DFT results

r2SCAN predicts that a random alloy of Ge0.25Pt0.75O2 (P42/mnm) (remark: The cell didn't keep the structure that is given, since the atoms of one kind of site moved 0.22 Å together, so its values are those of a distorted form) has a mixing energy of -16.6 meV/atom, an interaction parameter of -0.265 eV per shared site, a density of 10.46 g/cm³ and a volume above Vegard's law of -0.8 %.
r2SCAN+rVV10 gives a random alloy of Cd0.9Zn0.1SnAs2 (I-42d) a mixing energy of 2.3 meV/atom, an interaction parameter of 0.104 eV per shared site, a density of 5.65 g/cm³ and a volume above Vegard's law of 0.0 %.
r2SCAN+U gives a random alloy of LuV0.25Cr0.75O3 (Pnma) a mixing energy of 1.8 meV/atom, an interaction parameter of 0.049 eV per shared site, a net spin moment of 0.00 μB/atom, a density of 8.52 g/cm³ and a volume above Vegard's law of -0.1 %.
r2SCAN predicts that a random alloy of Pd4S0.25Se0.75 (P-421c) has a mixing energy of 1.8 meV/atom, an interaction parameter of 0.048 eV per shared site, a density of 10.5 g/cm³ and a volume above Vegard's law of 0.0 %.
r2SCAN gives a random alloy of Ni0.75Fe2.25P (I-4) a mixing energy of 12.9 meV/atom, an interaction parameter of 0.092 eV per shared site, a net spin moment of 1.37 μB/atom, a density of 7.39 g/cm³ and a volume above Vegard's law of 0.7 %.
r2SCAN+rVV10 predicts that a random alloy of Cd0.864Ge0.136Se (P63mc) has a mixing energy of 25.5 meV/atom, an interaction parameter of 0.433 eV per shared site, a density of 5.46 g/cm³ and a volume above Vegard's law of -0.6 %.
r2SCAN predicts that a random alloy of In6W0.5Te0.5O12 (R-3) has a mixing energy of -0.1 meV/atom, an interaction parameter of -0.009 eV per shared site, a density of 7.36 g/cm³ and a volume above Vegard's law of 0.0 %.
r2SCAN predicts that a random alloy of (Ga0.75As0.25)2O3 (C2/m) (remark: The cell didn't keep the structure that is given, since its atoms moved up to 1.1 Å from their sites, so its values are those of a distorted form) has a mixing energy of 65.7 meV/atom, an interaction parameter of 0.876 eV per shared site, a density of 5.54 g/cm³ and a volume above Vegard's law of -3.8 %.
r2SCAN gives a random alloy of La0.75Sr0.25Rh2Ge2 (I4/mmm) a mixing energy of 2.4 meV/atom, an interaction parameter of 0.064 eV per shared site, a density of 8.45 g/cm³ and a volume above Vegard's law of -0.2 %.
r2SCAN+rVV10 gives a random alloy of W0.75V0.25S2 (R3m) a mixing energy of 12.1 meV/atom, an interaction parameter of 0.194 eV per shared site, a density of 6.69 g/cm³ and a volume above Vegard's law of -1.3 %.
r2SCAN+rVV10 gives a random alloy of Hg0.867Pd0.133Se (F-43m) a mixing energy of 35.3 meV/atom, an interaction parameter of 0.611 eV per shared site, a net spin moment of 0.02 μB/atom, a density of 7.94 g/cm³ and a volume above Vegard's law of -0.3 %.
r2SCAN gives a random alloy of Al0.625Mo0.375N (P63mc) a mixing energy of 189.0 meV/atom, an interaction parameter of 1.612 eV per shared site, a net spin moment of 0.06 μB/atom, a density of 4.97 g/cm³ and a volume above Vegard's law of 2.0 %.